First-principles data

PdTeI2 (No. 2), free holes; r2SCAN + SOC (remark: The undoped crystal's own electrons and holes change the coefficient by 10 μV/K or more up to 10¹⁸ per cm³ at 300 K, up to 10²⁰ at 600 K and up to 10²⁰ at 900 K, and the second set's often at heavier doping and lower temperature too. Those values, of which some even have their sign reversed, hang on the gap, and on giving electrons and holes the same relaxation time. r2SCAN usually makes a gap too narrow. HSE06 gives these bands a gap of 0.49 eV); thermopower at room temperature for a doping level of 1e+18 cm⁻³: 172 μV K⁻¹; thermopower at room temperature for a doping level of 1e+19 cm⁻³: 294 μV K⁻¹; thermopower at room temperature for a doping level of 1e+20 cm⁻³: 132 μV K⁻¹; thermopower at room temperature for a doping level of 1e+21 cm⁻³: 64 μV K⁻¹
barium hafnium oxide Ba2HfO4 (No. 139), free holes; HSE06 + SOC; thermopower at room temperature for a doping level of 1e+18 cm⁻³: 681 μV K⁻¹; thermopower at room temperature for a doping level of 1e+19 cm⁻³: 483 μV K⁻¹; thermopower at room temperature for a doping level of 1e+20 cm⁻³: 288 μV K⁻¹; thermopower at room temperature for a doping level of 1e+21 cm⁻³: 116 μV K⁻¹
RhSi3P3 (No. 4), free carriers (electrons); r2SCAN + SOC; thermopower at room temperature for a doping level of 1e+18 cm⁻³: -577 μV K⁻¹; thermopower at room temperature for a doping level of 1e+19 cm⁻³: -380 μV K⁻¹; thermopower at room temperature for a doping level of 1e+20 cm⁻³: -195 μV K⁻¹; thermopower at room temperature for a doping level of 1e+21 cm⁻³: -60 μV K⁻¹
Cs2Li14Pb3O14 (Immm), electrons; HSE06 + SOC; thermopower at room temperature for a doping level of 1e+18 cm⁻³: -423 μV K⁻¹; thermopower at room temperature for a doping level of 1e+19 cm⁻³: -231 μV K⁻¹; thermopower at room temperature for a doping level of 1e+20 cm⁻³: -80 μV K⁻¹; thermopower at room temperature for a doping level of 1e+21 cm⁻³: -20 μV K⁻¹